Computed values

Ba2Ta2O7 (Cmcm) | HSE06 | unit cell volume 653.4 Å³ | number of formula units Z 4 | volume per atom 14.85 Å³
Ca2Mg3Ga (R-3m) | r2SCAN | unit cell volume (hexagonal axes, 18 atoms) 463.0 Å³ | volume per atom 25.72 Å³
GaAlN2 (P3m1, no. 156) | RPBE | unit cell volume 136.9 Å³ | number of formula units Z 3
Na17Li3H2(CH3)2(CN2)8 (P1, no. 1) | r2SCAN+rVV10 | unit cell volume 636.7 Å³ | number of atoms in the cell 54 | volume per atom 11.79 Å³
SnPtSe4 (P-3m1, no. 164) | rVV10 | unit cell volume (Z = 1) 145.3 Å³ | volume per atom 24.22 Å³
WMoReC3 (R3, no. 146) | PBE | unit cell volume (hexagonal axes, 18 atoms) 185.6 Å³
YPtAs (P63/mmc, no. 194) | PBE | unit cell volume 123.7 Å³ | number of formula units Z 2
Ni2PtNpO8 (Cmmm, no. 65) | r2SCAN+U | unit cell volume (24 atoms) 268.3 Å³
HfNb2Ga3 (P2/m) | PBEsol | unit cell volume (Z = 1) 99.28 Å³
Ba2TiVS6 (P-3m1, no. 164) | PBE | unit cell volume (Z = 1) 225.8 Å³
Ba2Sr3Pt (C2/m, no. 12) | r2SCAN | unit cell volume (Z = 2) 608.8 Å³
ZnHgS2 (P-4m2) | PBEsol+D3(BJ) | unit cell volume 86.27 Å³ | number of formula units Z 1 | volume per atom 21.57 Å³
YPdAg (Cmcm, no. 63) | r2SCAN+rVV10 | unit cell volume (12 atoms) 241.3 Å³
La2CuFeO6 (R-3, no. 148) | r2SCAN | unit cell volume (hexagonal axes, Z = 3) 351.6 Å³
Ga2AlP2As (P-3m1, no. 164) | SG4 | unit cell volume 101.2 Å³ | number of atoms in the cell 6
Rb2SnBr3I3 (Fmm2, no. 42) | PBE | unit cell volume (Z = 4) 1515 Å³ | volume per atom 42.08 Å³
ScHf2Hg2 (I4/mmm, no. 139) | r2SCAN | unit cell volume (Z = 2) 213.8 Å³
TiAgAl6 (P4/mmm, no. 123) | rMS-RPBEl | unit cell volume 130.7 Å³ | number of atoms in the cell 8
Ba3SiS (Imma, no. 74) | MACE-MPA-0+D3(BJ) (machine-learned potential) | unit cell volume 784.5 Å³ | number of formula units Z 4
Cs2MnSn3O8 (R3m) | r2SCAN+U | unit cell volume (hexagonal axes) 766.5 Å³ | number of formula units Z 3 | volume per atom 18.25 Å³
β-beryllium monoxide | PET-MAD-S 1.6 (machine-learned potential) | unit cell volume 56.76 Å³ | number of atoms in the cell 8 | volume per atom 7.095 Å³
Sr3HfVO7 (I4mm, no. 107) | PBE | unit cell volume 334.7 Å³ | number of formula units Z 2
InGa2P3 (Cm, no. 8) | GFN1-xTB (tight binding) | unit cell volume 562.8 Å³ | number of atoms in the cell 24 | volume per atom 23.45 Å³
Mg2ZrPbO6 (R3, no. 146) | r2SCAN | unit cell volume (hexagonal axes, 30 atoms) 352.7 Å³